r2SCAN+rVV10 run on KBiGeS4 (P21/c) finished: energy above hull = 0.0 meV/atom, cohesive energy = 3.59 eV/atom, density = 4.12 g/cm³, formation energy with spin-orbit coupling = -0.708 eV/atom; vs experiment: KBiGeS4 (monoclinic): density = 4.045 g/cm³ (calculated from X-ray cell)